DFT results

1. double perovskite BiLuSr2O6: r²SCAN bandgap pressure coefficient αP 41.8 meV/GPa, theoretical volumetric deformation potential of the energy gap -5.65 eV, theoretical change in the smallest direct energy gap per unit volumetric strain -5.81 eV, K 135 GPa
2. IrSrO4 (No. 15): r²SCAN bandgap pressure coefficient αP -14.1 meV/GPa, theoretical volumetric deformation potential of the energy gap 0.96 eV, theoretical change in the smallest direct energy gap per unit volumetric strain 0.96 eV, log-log slope of magnetic moment versus volume 0.26, K 68.0 GPa
3. Co3ZnO7 (No. 148): r2SCAN+U bandgap pressure coefficient αP -10.2 meV/GPa, theoretical volumetric deformation potential of the energy gap 1.07 eV, theoretical change in the smallest direct energy gap per unit volumetric strain 1.07 eV, log-log slope of magnetic moment versus volume 0.46, K 105 GPa
4. AlMnSm3S7 (No. 173): r²SCAN (remark: 4f levels left out; 4f moments left out) bandgap pressure coefficient αP -16.5 meV/GPa, theoretical volumetric deformation potential of the energy gap 1.05 eV, theoretical change in the smallest direct energy gap per unit volumetric strain 1.18 eV, log-log slope of magnetic moment versus volume 0.16, K 63.8 GPa
5. KSb2 (No. 12): r2SCAN+rVV10 bandgap pressure coefficient αP 14.0 meV/GPa, theoretical volumetric deformation potential of the energy gap -0.29 eV, theoretical change in the smallest direct energy gap per unit volumetric strain -1.33 eV, K 20.9 GPa
6. Ba3GeI2 (No. 70): r2SCAN+rVV10 bandgap pressure coefficient αP -84.3 meV/GPa, theoretical volumetric deformation potential of the energy gap 1.87 eV, theoretical change in the smallest direct energy gap per unit volumetric strain 1.76 eV, K 22.2 GPa
7. Si (No. 12): r²SCAN bandgap pressure coefficient αP -16.7 meV/GPa, theoretical volumetric deformation potential of the energy gap 1.47 eV, theoretical change in the smallest direct energy gap per unit volumetric strain 0.88 eV, K 87.9 GPa [expt.: Si (Fd-3m): pressure slope of the gap = -14.1 meV/GPa (indirect); Si (cubic diamond, Fd-3m): bulk modulus = 98 GPa (298 K)]
8. CaLaCuSe2S (Cmcm): r²SCAN bandgap pressure coefficient αP -18.6 meV/GPa, theoretical volumetric deformation potential of the energy gap 0.98 eV, theoretical change in the smallest direct energy gap per unit volumetric strain 0.37 eV, K 52.8 GPa
9. W2Y5O12 (No. 12): r2SCAN+U bandgap pressure coefficient αP -3.5 meV/GPa, theoretical volumetric deformation potential of the energy gap 0.60 eV, theoretical change in the smallest direct energy gap per unit volumetric strain 0.22 eV, log-log slope of magnetic moment versus volume 0.08, K 173 GPa
10. BaAl2(P2O7)2 (P-1): r²SCAN bandgap pressure coefficient αP 74.2 meV/GPa, theoretical volumetric deformation potential of the energy gap -5.00 eV, theoretical change in the smallest direct energy gap per unit volumetric strain -4.84 eV, K 67.4 GPa
11. RuNiF6 (No. 148): r2SCAN+U bandgap pressure coefficient αP -5.1 meV/GPa, theoretical volumetric deformation potential of the energy gap 0.19 eV, theoretical change in the smallest direct energy gap per unit volumetric strain 0.07 eV, log-log slope of magnetic moment versus volume 0.06, K 38.3 GPa
12. CeBr2Cl6 (No. 15): r2SCAN+rVV10 bandgap pressure coefficient αP 69.2 meV/GPa, theoretical volumetric deformation potential of the energy gap -0.65 eV, theoretical change in the smallest direct energy gap per unit volumetric strain -0.67 eV, K 9.5 GPa
13. YBaTe2F (No. 123): r2SCAN+rVV10 bandgap pressure coefficient αP -30.7 meV/GPa, theoretical volumetric deformation potential of the energy gap 1.56 eV, theoretical change in the smallest direct energy gap per unit volumetric strain 1.56 eV, K 50.8 GPa
14. C12H12O4 (No. 12): r2SCAN+rVV10 bandgap pressure coefficient αP -18.4 meV/GPa, theoretical volumetric deformation potential of the energy gap 0.25 eV, theoretical change in the smallest direct energy gap per unit volumetric strain 0.29 eV, K 13.3 GPa
15. YBaBS4 (No. 11): r²SCAN bandgap pressure coefficient αP 1.4 meV/GPa, theoretical volumetric deformation potential of the energy gap -0.07 eV, theoretical change in the smallest direct energy gap per unit volumetric strain -0.64 eV, K 49.1 GPa
16. NaNO (No. 14): r²SCAN bandgap pressure coefficient αP -6.0 meV/GPa, theoretical volumetric deformation potential of the energy gap 0.26 eV, theoretical change in the smallest direct energy gap per unit volumetric strain 0.11 eV, K 43.5 GPa